DFT results

crystal	symmetry	theory	result
sinoite (disilicon dinitride oxide)	-	PBEsol	cell volume V 240.0 Å³; number of atoms in the cell 20
tellurium dibromide (TeBr<sub>2</sub>)	P4<sub>2</sub>/mnm, No. 136	r2SCAN+D4	cell volume V (6 atoms) 256.5 Å³